According to PBEsol, GaZnSbS (Cm) has a volume of 24.0 Å³/atom. At the r²SCAN level, the PbZrO<sub>4</sub>(110) surface (I4<sub>1</sub>md) (slab thickness = 9.8 Å) shows a surface electron affinity of 6.33 eV. According to PBEsol, hexagonal CoMnGe (+1.6% biaxial strain parallel to (10-10)) (remark: without LO-TO splitting) has a highest zone-center phonon frequency of 300 cm-1. According to G0W0@r²SCAN, ZrTi (P-6m2) (start: r²SCAN) has a lifetime of electrons at 2 eV by G0W0 of 3.3 fs, an inelastic mean free path of electrons at 2 eV by G0W0 of 0.8 nm, a lifetime of holes at 2 eV by G0W0 of 2.9 fs, an inelastic mean free path of holes at 2 eV by G0W0 of 0.7 nm and an inelastic mean free path of electrons at 5 eV by G0W0 of 0.2 nm. At the r²SCAN level, the random-alloy phase of GdGa<sub>x</sub>Sc<sub>1−x</sub>O<sub>3</sub> (x = 0.625) (Pnma) shows a mean nearest neighbour distances (Ga–O) of 2.00 Å and a mean nearest neighbour distances (Sc–O) of 2.08 Å. At the r²SCAN+rVV10 level, non-crystalline (Al<sub>2</sub>O<sub>3</sub>)<sub>0.421</sub>(Y<sub>2</sub>O<sub>3</sub>)<sub>0.231</sub>(SiO<sub>2</sub>)<sub>0.347</sub> (remark: a learned potential made the glass) shows an electronic dielectric constant of 2.97 and a static dielectric constant of 10.3. According to r²SCAN+rVV10, MnAgCsTe<sub>3</sub> (P2<sub>1</sub>/m) has a magnetisation of 0.19 T and a spin polarisation at Fermi level of 76 %. According to r²SCAN, Sc2TaPt9 (P4/mmm) has a reflectance (450 nm) of 61 %, a reflectance (550 nm) of 60 %, a reflectance (633 nm) of 55 % and a reflectance (650 nm) of 55 %.